Calculated properties

Formula; Space group; System; Theory; Remark; Result
tetragonal Y4Mg3Cu; P4/mmm; -; r2SCAN; -; "avg. Bader vol. (Y) 22.0 Å^3; avg. Bader vol. (Mg) 29.7 Å^3; avg. Bader vol. (Cu) 29.9 Å^3"
ferroelectric orthorhombic ZrO2; -; oxygen monovacancy, Wyckoff position 4a (0.13, 0.43, 0.36); r2SCAN with HSE06 band edges; further charges may be stable; "unpaired electron count at charge +2 0.00; unpaired electron count at charge +1 1; unpaired electron count at charge 0 0.00; unpaired electron count at charge -1 1; unpaired electron count at charge -2 0.00"
orthorhombic BaYAgSTeSe; Cmc21; -; PBEsol; -; electron effective mass 0.52 m_e
orthorhombic Al3MoO6; Pna21; -; r2SCAN+U; -; cell volume per atom 10.1 Å³ per atom
tetragonal TiNiIrZn; I-4m2; -; r2SCAN; -; "lightness (L*) 79; a* (CIELAB colour) 0.00; CIELAB b* 1; C*_ab 1"
I4/mmm In(110) on Pbcn AlTaO4(010); -; -; r2SCAN+rVV10; -; "d_min (film–substrate) 2.58 Å; interface dipole Δ 0.144 eV"
monoclinic Ni5RuRh4; C2/m; -; r2SCAN; -; calculated band gap 0.00 eV
RbCuGaF6; C2; -; r2SCAN+U; -; μ_0M 0.080 T
monoclinic Ra2MnCl6; P21/c; evaluated at temperature T = 300 K; r2SCAN+U+rVV10; -; "phonon frequency below which 50% of the heat is carried 22 1/cm; phonon frequency below which 90% of the heat is carried 57 1/cm"
c-In2O3; -; complex of a silicon-on-indium substitution and a magnesium-on-indium substitution; HSE06; "the host may rearrange around Mg_In–Si_In(+2); the host may rearrange around Mg_In(+1)"; E_b for Mg(In) (q = +1) + Si(In) (q = +1) ⇌ (Mg(In)–Si(In)) (q = +2) (positive = bound) 0.83 eV
Au2SnBi; P3m1; -; optB88-vdW; -; density of states N(E) averaged over approximately E_F ± 0.4 eV 0.400 states/eV per atom
tetragonal CdAs2; I4122; -; r2SCAN; -; "shear modulus G 22 GPa; elastic modulus (E) 56 GPa"